First-principles data

We ran r2SCAN on ordered LaIn<sub>0.5</sub>Ga<sub>0.5</sub>O<sub>3</sub> [P2<sub>1</sub>/c] and found that its highest phonon frequency is 651 cm-1, its mean phonon frequency is 298 cm-1, its Debye temperature of the mean phonon frequency is 571 K, its widest phonon gap is 23 cm-1, its zero point energy is 55.4 meV/atom and its isochoric specific heat at 298 K is 0.367 J/(g K).